Calculated properties

| Compound | Symmetry | System | Theory | Remark | Result |
|---|---|---|---|---|---|
| PdGeS | Pca21 | - | r2SCAN meta-GGA | - | isochoric heat capacity (50 K) 12.9 J/(mol K); isochoric heat capacity (100 K) 37.8 J/(mol K); isochoric heat capacity (200 K) 60.9 J/(mol K); isochoric heat capacity (298 K) 67.8 J/(mol K); isochoric heat capacity (600 K) 72.9 J/(mol K); isochoric heat capacity (1000 K) 74.1 J/(mol K) |
| Ga8Pd2Ni3 | Cmmm | - | r2SCAN meta-GGA | - | energy above hull 63 meV/atom; cohesive energy 3.84 eV/atom; states at Fermi level 0.35 per eV per atom; unenhanced Sommerfeld coefficient 10.8 mJ/(mol K²); density 8.07 g/cm³ |
| a-In0.61Ga0.39O1.5 | - | - | r2SCAN+rVV10 | a learned potential made the glass | vibrational entropy at 300 K 2.56 k_B per atom; zero-point energy 64.1 meV/atom |
| Ga2RhRu | P4/mmm | - | PET-OMAD-S (machine-learned potential) | - | entropy at 298.15 K 126.40 J/(mol K) |
| Rh4Ca2GeSb3 | P-4m2 | - | r2SCAN meta-GGA | - | energy above hull 57 meV/atom; cohesive energy 4.49 eV/atom; states at Fermi level 0.46 per eV per atom; unenhanced Sommerfeld coefficient 10.9 mJ/(mol K²); density 7.60 g/cm³; formation energy with spin-orbit coupling -0.740 eV/atom |
| IrAg3I2Cl6 | C2/m | - | r2SCAN+rVV10 | - | energy above hull 30 meV/atom; cohesive energy 2.89 eV/atom; states at Fermi level 0.70 per eV per atom; unenhanced Sommerfeld coefficient 19.7 mJ/(mol K²); density 5.51 g/cm³; formation energy with spin-orbit coupling -0.568 eV/atom |
| Ca3RuO6 | P21/c | - | r2SCAN meta-GGA | - | vibrational entropy (50 K) 11 J/(mol K); vibrational entropy (100 K) 48 J/(mol K); vibrational entropy (200 K) 132 J/(mol K); vibrational entropy (298 K) 205 J/(mol K); vibrational entropy (600 K) 359 J/(mol K); vibrational entropy (1000 K) 482 J/(mol K) |
| CoTa2B2 | P4/mbm | - | PBEsol+DMFT at 600 K with a fixed double counting | - | magnetic ions' share of the states at the poorer edge of the gap by DMFT, taken as 0 if there is no gap or a wide band sets it 0.00 %; electronic heat capacity coefficient by DMFT 43.0 mJ/(mol K²) |
| Co5Y12Ge | Immm | - | r2SCAN meta-GGA | - | energy above hull 24 meV/atom; cohesive energy 4.45 eV/atom; states at Fermi level 0.49 per eV per atom; unenhanced Sommerfeld coefficient 20.7 mJ/(mol K²); density 5.44 g/cm³ |
| CdMgSe2 | P-4m2 | - | r2SCAN meta-GGA | - | mean linear thermal expansion coefficient at 300 K 5.034 10⁻⁶/K; mean Grüneisen parameter at 300 K 0.543; heat capacity at constant pressure at 300 K 94.24 J/(mol K); entropy at 298.15 K 149.64 J/(mol K) |
| ZnIr2Ti | Fm-3m | - | r2SCAN meta-GGA | - | energy above hull 0.0 meV/atom; cohesive energy 5.90 eV/atom; states at Fermi level 0.08 per eV per atom; unenhanced Sommerfeld coefficient 0.72 mJ/(mol K²); density 14.7 g/cm³; formation energy with spin-orbit coupling -0.780 eV/atom |
| WVS3Se | P3m1 | - | PBEsol+DMFT | - | electronic heat capacity coefficient γ 14.436 mJ/(mol K²) |
| YCoSi | I4/mmm | - | r2SCAN meta-GGA | - | cohesive energy 5.17 eV/atom; states at Fermi level 0.35 per eV per atom; unenhanced Sommerfeld coefficient 2.49 mJ/(mol K²); density 5.46 g/cm³ |
| Y6Pd13Ga4 | Im-3m | - | r2SCAN meta-GGA | - | energy above hull 12 meV/atom; cohesive energy 4.79 eV/atom; states at Fermi level 0.41 per eV per atom; unenhanced Sommerfeld coefficient 21.8 mJ/(mol K²); density 8.57 g/cm³ |
| K2TlBr3 | Immm | - | r2SCAN+rVV10 | - | isochoric heat capacity (50 K) 95.4 J/(mol K); isochoric heat capacity (100 K) 131.4 J/(mol K); isochoric heat capacity (200 K) 144.6 J/(mol K); isochoric heat capacity (298 K) 147.6 J/(mol K); isochoric heat capacity (600 K) 148.8 J/(mol K); isochoric heat capacity (1000 K) 149.4 J/(mol K) |
| Zn2IrTi | F-43m | (110) surface plane, thickness t = 6.5 Å | PBEsol+DMFT | - | electronic heat capacity coefficient γ 10.064 mJ/(mol K²) |
| Y2Ni2Sn | P2/m | - | PBEsol+DMFT | - | electronic heat capacity coefficient γ 8.275 mJ/(mol K²) |
| Au3Sn5Sb | P2/m | - | r2SCAN meta-GGA | - | energy above hull 1 meV/atom; cohesive energy 3.34 eV/atom; states at Fermi level 0.32 per eV per atom; unenhanced Sommerfeld coefficient 6.66 mJ/(mol K²); density 9.43 g/cm³; formation energy with spin-orbit coupling -0.120 eV/atom |
| AuCsS | Cmcm | - | r2SCAN+rVV10 | - | isochoric heat capacity (50 K) 42.3 J/(mol K); isochoric heat capacity (100 K) 56.1 J/(mol K); isochoric heat capacity (200 K) 67.5 J/(mol K); isochoric heat capacity (298 K) 71.1 J/(mol K); isochoric heat capacity (600 K) 73.8 J/(mol K); isochoric heat capacity (1000 K) 74.4 J/(mol K) |
| a-Sn0.61Zn0.2Hf0.19O1.8 | - | - | r2SCAN+rVV10 | a learned potential made the glass | vibrational entropy at 300 K 2.45 k_B per atom; zero-point energy 66.8 meV/atom |
| Ni3Pt2Co2 | R-3m | uniaxial strain ∥ [1-100]: -3.6% | PBEsol+DMFT | - | electronic heat capacity coefficient γ 132.44 mJ/(mol K²) |
| MnFeCoGa | Pmmm | - | r2SCAN meta-GGA | - | energy above hull 57 meV/atom; cohesive energy 4.04 eV/atom; states at Fermi level 0.49 per eV per atom; unenhanced Sommerfeld coefficient 4.64 mJ/(mol K²); density 8.01 g/cm³ |
| NbZrSi | Pnma | - | r2SCAN meta-GGA | - | energy above hull 0.0 meV/atom; cohesive energy 6.41 eV/atom; states at Fermi level 0.56 per eV per atom; unenhanced Sommerfeld coefficient 3.99 mJ/(mol K²); density 6.50 g/cm³ |
| Al4La3Si2 | C2/m | - | r2SCAN meta-GGA | - | energy above hull 10 meV/atom; cohesive energy 4.61 eV/atom; states at Fermi level 0.33 per eV per atom; unenhanced Sommerfeld coefficient 7.11 mJ/(mol K²); density 4.48 g/cm³ |